DFT results

LiBeP (space group Pnma, No. 62) by LAK -> net magnetization 0.0 Bohr magnetons per atom
Sb2O3 (space group I2_13, No. 199) by DFT (PBE) -> net magnetization 0.0 Bohr magnetons per atom
K2MgSnO4 (space group I-4, No. 82) by r2SCAN meta-GGA -> net magnetization 0.0 Bohr magnetons per atom
1:2 ordered perovskite Sr3NiTa2O9 by r²SCAN+U -> net magnetization 0.0 Bohr magnetons per atom
Ca2LaH7 (space group I4/mmm, No. 139) by r²SCANh -> net magnetization 0.0 Bohr magnetons per atom
α-Hg3S2Cl2 (space group I213) by r²SCAN+rVV10 -> net magnetization 0.0 Bohr magnetons per atom
Sr2ZrTiO6 (space group Fm-3m, No. 225) by r²SCANh -> net magnetization 0.0 Bohr magnetons per atom
Pr3Ru3I (space group P-62m) by r2SCAN meta-GGA (remark: 4f moments left out; the magnetic order is undecided) -> net magnetization 0.2 Bohr magnetons per atom
SrBe2F6 (space group P2) by r2SCAN meta-GGA -> net magnetization 0.0 Bohr magnetons per atom
TlAuTe (space group Cmcm, No. 63) by r²SCAN+rVV10 -> net magnetization 0.0 Bohr magnetons per atom
KCdAs (space group P-6m2, No. 187) by r2SCAN meta-GGA -> net magnetization 0.0 Bohr magnetons per atom
CaAl2ThO6 (space group P2_1/m, No. 11) by HSE06 hybrid DFT -> net magnetization 0.0 Bohr magnetons per atom
RbAgCrO4 (space group P3m1, No. 156) by r²SCAN+rVV10 -> net magnetization 0.0 Bohr magnetons per atom
BiScS2I2 (space group P2_1/m, No. 11) by r²SCAN+D4 -> net magnetization 0.0 Bohr magnetons per atom
V3Fe2Si3N (space group P6_3/mcm, No. 193) by DFT (PBEsol) -> net magnetization 0.2 Bohr magnetons per atom
BeB2S4 (space group Pc, No. 7) by HSEsol -> net magnetization 0.0 Bohr magnetons per atom
NaBa4B3N6 (space group Im-3m, No. 229) by r2SCAN meta-GGA -> net magnetization 0.0 Bohr magnetons per atom
Li2CaRh4Ge2 (space group I4/mmm) by r2SCAN meta-GGA -> net magnetization 0.0 Bohr magnetons per atom
NaSbTe2 (space group Fd-3m, No. 227) by r2SCAN meta-GGA -> net magnetization 0.0 Bohr magnetons per atom
RuBr2Cl6 (space group P-1, No. 2) by r2SCAN meta-GGA (remark: the magnetic order is undecided) -> net magnetization 0.0 Bohr magnetons per atom
PtIrO4 (space group Fdd2, No. 43) by DFT (PBEsol) -> net magnetization 0.0 Bohr magnetons per atom
YMnCo4 (space group P63mc) by r2SCAN meta-GGA -> net magnetization 1.7 Bohr magnetons per atom
Ti3ReB6 (space group Amm2, No. 38) by r2SCAN meta-GGA -> net magnetization 0.0 Bohr magnetons per atom
Zr6CoSb2 (space group P-62m, No. 189) by r2SCAN meta-GGA -> net magnetization 0.0 Bohr magnetons per atom
BiCuS2 (space group Cmc2_1, No. 36) by r2SCAN meta-GGA -> net magnetization 0.0 Bohr magnetons per atom
Li3AcBi2 (space group P-3m1, No. 164) by r2SCAN meta-GGA -> net magnetization 0.0 Bohr magnetons per atom
LiCaGeSe3 (space group P-31m) by HSEsol -> net magnetization 0.0 Bohr magnetons per atom
MgSn2F6 (space group P-1) by r2SCAN meta-GGA -> net magnetization 0.0 Bohr magnetons per atom
Ag3BO3-II (space group R-3c) by r2SCAN meta-GGA -> net magnetization 0.0 Bohr magnetons per atom
NaY2I6 (space group P312, No. 149) by r²SCAN+rVV10 -> net magnetization 0.0 Bohr magnetons per atom
WMoO6 (space group P21/c) by r2SCAN meta-GGA -> net magnetization 0.0 Bohr magnetons per atom
Rh3PtPbSb3 (space group P3m1, No. 156) by DFT (PBEsol) -> net magnetization 0.0 Bohr magnetons per atom